First-principles data

| Formula | Space group | System | Functional | Mobility of holes at 900 K by AMSET [cm²/(V s)] | Mobility of holes at 900 K by AMSET along the second-best axis [cm²/(V s)] | Share of polar phonons in the pure crystal's scattering of holes at 900 K [%] | Rate at which polar phonons scatter holes in the pure crystal at 900 K [per ps] | Mobility with 10¹⁹ holes per cm³ at 900 K by AMSET [cm²/(V s)] | Conductivity with 10¹⁹ holes per cm³ at 900 K by AMSET [S/cm] |
|---|---|---|---|---|---|---|---|---|---|
| hexagonal Sr3GaN3 | P6_3/m, no. 176 | temperature: 900, bands: hse06, carriers: holes, doping: 19 | AMSET without the carriers' screening of phonons (r2SCAN's bands fitted to HSE06's, with spin-orbit coupling) | 1 | 0.0 | 96 | 551.2 | 1 | 2 |